DFT-r2SCAN run on BaTaF7 (space group Pa-3) finished: convex hull distance ΔE_hull = 0.0 meV/atom, E_coh per atom = 5.64 eV atom⁻¹, ρ_calc = 6.16 g cm⁻³, formation enthalpy with spin-orbit coupling = -3.849 eV atom⁻¹
DFT-r2SCAN run on TaRuRh2 (space group P4/mmm) finished: spectral reflectance R(λ) at 450 nm = 62 %, spectral reflectance R(λ) at 550 nm = 60 %, spectral reflectance R(λ) at 633 nm = 57 %, spectral reflectance R(λ) at 650 nm = 55 %
DFT-r2SCAN run on TaMnFeCo (space group F-43m) finished: average Bader volume of Ta = 13.8 Å^3, average Bader volume of Mn = 11.3 Å^3, average Bader volume of Fe = 13.2 Å^3, average Bader volume of Co = 13.4 Å^3
DFT-PBEsol run on Rh2CoSe6 (space group C2/m) finished: electronic density of states near the Fermi level (within about 0.2 eV) = 0.292 states/eV per atom, G_Hill = 58.11 GPa, isotropic Young's modulus in the Voigt–Reuss–Hill (VRH) scheme = 148.3 GPa, ν_VRH = 0.276, isotropic aggregate V_P = 4.965 km/s, v_t (polycrystal) = 2.760 km/s
r2SCAN+rVV10 run on P63/mmc MoS2(0001) on Fm-3m PbS(111) finished: work of separation = 0.260 J/m^2, shortest interatomic distance across the interface = 3.29 Å, interface dipole (ID) = 0.549 eV
DFT-r2SCAN run on TiIrAuZn (space group P4mm) finished: spectral reflectance R(λ) at 450 nm = 51 %, spectral reflectance R(λ) at 550 nm = 52 %, spectral reflectance R(λ) at 633 nm = 56 %, spectral reflectance R(λ) at 650 nm = 56 %
DFT-r2SCAN run on In4P3Sb (space group P1), Pb_In (site 1 of 8), site fraction 1/16 finished: ΔE_sub = 1.33 eV
DFT-r2SCAN run on HfMo2 (space group Fd-3m) finished: square root of the per-axis mean-square displacement (MSD) of Hf at 298 K = 0.064 Å, square root of the per-axis mean-square displacement (MSD) of Mo at 298 K = 0.060 Å